| Compound | Symmetry | Case | Functional | Calculated E_P at the smallest direct gap [eV] |
|---|---|---|---|---|
| Cu2SiS3 | Cmc21 | gap: HSE06, wavelength: 589, thickness: 500 | r2SCAN | 0.12 |
| Rb2Sb4S7 | P-1 | - | r2SCAN | 0.01 |
| Wadsley–Roth Nb9VO25 | - | gap: HSE06, wavelength: 589, thickness: 500 | r2SCAN | 0.00 |